Within DFT-PBEsol, Nb2TiCN2 (space group I4/mmm) is found to have a frequency of the lowest Γ-point optical mode (negative values denote imaginary frequencies) of 137.7 cm-1.
Within DFT-PBEsol, AlAs$_3$Ga$_3$Sb (space group Pmm2) is found to have a frequency of the lowest Γ-point optical mode (negative values denote imaginary frequencies) of 53.93 cm-1.
intermetallic Ir$_2$PtNi (space group I$\bar{4}$m2) (+1.5% biaxial strain in the (001) plane, other dimensions held) was studied in hybrid DFT (HSE06), where its frequency of the lowest Γ-point optical mode (negative values denote imaginary frequencies) equals 133.0 cm-1.
Within DFT (r2SCAN), intermetallic In$_7$Sn$_2$ (space group P$\bar{3}$1m) (+0.8% biaxial strain in the (11-20) plane) is found to have a frequency of the lowest Γ-point optical mode (negative values denote imaginary frequencies) of 27.70 cm-1.
Within DFT-PBEsol, K3ZnF6 (space group P-1) is found to have a frequency of the lowest Γ-point optical mode (negative values denote imaginary frequencies) of 46.13 cm-1.
Within hybrid DFT (HSE06), the vanadium nickel silicide VNiSi (space group P6$_3$/mmc) is found to have a frequency of the lowest Γ-point optical mode (negative values denote imaginary frequencies) of -49.00 cm-1.
intermetallic Sc$_2$Au$_3$Zn (space group P$\bar{3}$m1) was studied in DFT-PBEsol, where its frequency of the lowest Γ-point optical mode (negative values denote imaginary frequencies) equals 34.69 cm-1.
In3Al2Sb2As3 (space group R3m) was studied in DFT (r2SCAN), where its frequency of the lowest Γ-point optical mode (negative values denote imaginary frequencies) equals 30.66 cm-1.
Within B3LYP, the magnesium lanthanum titanium oxide MgLa$_2$TiO$_6$ (space group R$\bar{3}$) is found to have a frequency of the lowest Γ-point optical mode (negative values denote imaginary frequencies) of -29.14 cm-1.
Within DFT-PBEsol, the barium gold oxide BaAu$_2$O$_4$ (space group I4$_1$/a) (+1.2% uniaxial strain along [001]) is found to have a frequency of the lowest Γ-point optical mode (negative values denote imaginary frequencies) of 85.50 cm-1, a mean high-frequency relative permittivity of 6.389 and a directionally averaged long-wavelength refractive index of 2.528.
AlC$_2$Ta$_3$ MAX phase (+1% uniaxial strain along [1-100]) was studied in DFT (r2SCAN), where its frequency of the lowest Γ-point optical mode (negative values denote imaginary frequencies) equals 49.97 cm-1.
Al$_3$As$_3$InSb (space group P3m1) (-3% biaxial strain in the (10-10) plane) was studied in hybrid DFT (HSE06), where its frequency of the lowest Γ-point optical mode (negative values denote imaginary frequencies) equals 34.85 cm-1.